Simulation summary

Compound	Functional	Remark	Schottky barrier height for electrons [eV]	Schottky barrier height for holes [eV]
tantalum disilicide contact on gallium nitride (0001)	r2SCAN with HSE06 band edges	this method failed its lab check	0.25	2.90
WC-type molybdenum phosphide (10-10)/hexagonal magnesium boron nitride (10-10)	r2SCAN+rVV10 with HSE06 band edges	this method failed a lab check: a barrier's change between two metals on one substrate	1.63	0.94